Simulation summary

r²SCAN+rVV10 predicts that RhY₄Cl₅ (C2/m) has a volume per atom of 26.9 Å3/atom. hybrid DFT (HSE06) predicts that LuWB4 (P6/mmm) has a theoretical energy gap of 0.00 eV. DFT (r2SCAN) gives UFeAs (C2/m, #12) a volume per atom of 18.3 Å3/atom. DFT (r2SCAN) predicts that Ca$_{3}$Pd$_{2}$Ga$_{3}$Ge (P$\bar{6}$2m, #189) (remark: doubtful) has a DOS within ~0.2 eV of E$_{F}$ of 0.337 states/eV per atom. DFT (r2SCAN) gives Mg3Zn2O5 (C2/m) (-1.5% biaxial strain in the (010) plane) a lowest zone-centre optic mode frequency (negative when imaginary) of 144.3 cm^-1. HSE06, on the structure from r²SCAN+U, of the electrons alone, at long wavelengths gives AlCrV2O8 (C2/m) a birefringence of 0.063 and a real part of the refractive index of 2.047. hybrid DFT (HSE06) predicts that SnGe$_{3}$ (R3m, #160) has a volume per atom of 25.9 Å3/atom. SevenNet-0 (machine-learned potential) gives GdMnCo$_{4}$ (F$\bar{4}$3m, #216) (remark: not the ground state) a lowest zone-centre optic mode frequency (negative when imaginary) of 92.76 cm^-1. r²SCAN+rVV10 gives the Ir(111)–polar orthorhombic hafnia-type ZrO$_{2}$(100) interface an interfacial separation of 1.93 Å. DFT (r2SCAN) gives the (21-31) surface of CaNi2Zn3 (P6/mmm) (no spin) a surface energy of 1.33 J m⁻². r²SCAN+rVV10 predicts that 40.3Al$_{2}$O$_{3}$-56.1ZrO$_{2}$-3.6Ta$_{2}$O$_{5}$ glass (mol%) (remark: a learned potential made the glass) has a specific heat capacity in the harmonic approximation at 100 K of 0.181 J/g·K, a specific heat capacity in the harmonic approximation at 150 K of 0.300 J/g·K, a specific heat capacity in the harmonic approximation at 200 K of 0.402 J/g·K, a specific heat capacity in the harmonic approximation at 250 K of 0.481 J/g·K, a specific heat capacity in the harmonic approximation at 300 K of 0.542 J/g·K and a specific heat capacity in the harmonic approximation at 400 K of 0.623 J/g·K. DFT (LDA) predicts that InSbO$_{3}$ (R3m, #160) (at 4.5 GPa) has a volume per atom of 14.6 Å3/atom. r²SCAN+rVV10 predicts that C$_{22}$H$_{12}$N$_{6}$NiS$_{4}$ (P$\bar{1}$, #2) has a ΔE$_{hull}$ of 278 meV/atom, a cohesive energy of the solid of 5.31 eV per atom and a calculated density of 1.72 g/cm3. r²SCAN+rVV10 predicts that the GeS(100)/SnO$_{2}$(110) interface has a work of separation (WoS) of 0.66 J m⁻², a minimum interfacial distance of 2.01 Å and an interface dipole of -1.19 eV. MS2 gives Nb a total magnetic moment per atom of 0.00 μB per atom. DFT (r2SCAN) predicts that antiperovskite Gd$_{3}$AlC has a volume-normalized absorption cross section of a small nanosphere in water (400–700 nm) of 15 μm²/μm³ and a volume-normalized absorption cross section of a small nanosphere in water (700–1350 nm) of 5.0 μm²/μm³.